MnAs2O6 (space group P-31m, trigonal); r2SCAN+U; formation enthalpy: -1.64 eV atom⁻¹
CrCl3 (space group R-3c, rhombohedral); r2SCAN+rVV10; formation enthalpy: -1.48 eV atom⁻¹ [measured: CrCl3 (phase not stated): formation enthalpy -563.54 kJ/mol (298 K)]
TaMoCS (space group P3m1, trigonal); RPBE (remark: doubtful: it includes the strain energy of another functional's geometry); formation enthalpy: -0.31 eV atom⁻¹
Sc4ZrAlSi4 (space group Cmcm); DFT-PBE; formation enthalpy: -0.74 eV atom⁻¹
SnPtS2Se2 (space group P3m1, trigonal); optB88-vdW; formation enthalpy: -0.39 eV atom⁻¹
KGeCl3 (space group R3c, rhombohedral); r2SCAN+rVV10; formation enthalpy: -1.51 eV atom⁻¹
KTlSe (space group P4/nmm, tetragonal); DFT-r2SCAN; formation enthalpy: -0.83 eV atom⁻¹
LiLaPbSi (space group Cmcm, orthorhombic); DFT-r2SCAN; formation enthalpy: -0.61 eV atom⁻¹
Sr2FeRuO6 (space group P-1); DFT-r2SCAN; formation enthalpy: -2.17 eV atom⁻¹
InTe (space group P6_3/mmc, hexagonal); DFT (LDA); formation enthalpy: -0.28 eV atom⁻¹ [measured: InTe (I4/mcm): formation enthalpy -17.2 kcal/mol (298 K)]
Li2VO2N (space group Cmc2_1, orthorhombic); r2SCAN+rVV10; formation enthalpy: -2.06 eV atom⁻¹
CaAl2As2 (space group P6_3/mmc, hexagonal); r2SCAN+rVV10; formation enthalpy: -0.82 eV atom⁻¹